Crystal & Symmetry & Case & Method & Remark & Formation energy [eV/atom] \\
\hline
monoclinic AlMgGa₂Zn₄ & C2/m & superlattice with a 1 + 1 repeat & optB88-vdW & doubtful: it includes the strain energy of another functional's geometry & 0.01 \\
Mg2Cd3S4Te & R3m & - & LDA & doubtful: it includes the strain energy of another functional's geometry & -0.84 \\